DFT results

Calculations on NiPdO2 in Pmna with r2SCAN+U yield a total spin moment of 0.00 μB per formula unit.
Calculations on FeRh2In in Fm-3m with PBEsol yield a total spin moment of 4.23 μB per formula unit.
With r2SCAN, we obtain for CdI2-type PdTe2 a total spin moment of 0.00 μB per formula unit.
With r2SCAN+rVV10, we obtain for NbO(AsO4) in P4/n a total spin moment of 0.00 μB per formula unit.
Calculations on BaSnS3 in Pnma with PBE yield a total spin moment of 0.00 μB per formula unit.
Calculations on Cs2Mg2Mo3O12 in P2_13 with r2SCAN yield a total spin moment of 0.00 μB per formula unit.
With SOGGA11, we obtain for Sm2Au2In in Cmmm (remark: another spin order may be lower) a total spin moment of 11.54 μB per formula unit.
With r2SCAN+rVV10, we obtain for Pb5Mg2O12 in C2/m a total spin moment of 0.00 μB per formula unit.
Calculations on Sb8Te3 in R-3m with r2SCAN+D4 yield a total spin moment of 0.00 μB per formula unit.
With r2SCAN+U, we obtain for Li2HfMoO6 in R3 a total spin moment of 0.00 μB per formula unit.
With r2SCAN, we obtain for HfCoP in Pnma a total spin moment of 0.00 μB per formula unit.
With r2SCAN, we obtain for PtGeP in P2_13 a total spin moment of 0.00 μB per formula unit.
With r2SCAN, we obtain for IrRh2Co3Ni2 in C2/m (remark: another spin order may be lower) a total spin moment of 9.95 μB per formula unit.
Calculations on double perovskite Ba2NiMoO6 with r2SCAN+U+rVV10 yield a total spin moment of 0.00 μB per formula unit.
Calculations on Co3IrNi4 in P4/mmm with PBEsol (remark: another spin order may be lower) yield a total spin moment of 7.37 μB per formula unit.
With PBE+U, we obtain for Li12EuZn in Fm-3c (remark: another spin order may be lower) a total spin moment of 7.46 μB per formula unit.
Calculations on FePS4 in C2/m with HSE06 (remark: other calculations of this phase find no net moment) yield a total spin moment of 1.00 μB per formula unit.
With r2SCAN+rVV10, we obtain for Ca3Cu6Sn5 in Immm a total spin moment of 0.00 μB per formula unit.
With PBE, we obtain for cubic double perovskite Ba2LuOsO6 a total spin moment of 0.00 μB per formula unit.
With r2SCAN, we obtain for LiMgIrH6 in F-43m a total spin moment of 0.00 μB per formula unit.
With r2SCAN+rVV10, we obtain for SnGeS2 in Cmcm a total spin moment of 0.00 μB per formula unit.
With r2SCAN, we obtain for In2Se3 in C2/m a total spin moment of 0.00 μB per formula unit.
With PBE, we obtain for PbHfO3 in R-3 a total spin moment of 0.00 μB per formula unit.
Calculations on LaSi in Cmcm with r2SCAN (remark: the magnetic order is undecided) yield a total spin moment of 0.2 μB per formula unit.